{"formula": "Se1 Te1 Ti1", "sg": "#10", "xc": "r2SCAN+rVV10", "calculated energy band gap [eV]": 0.00}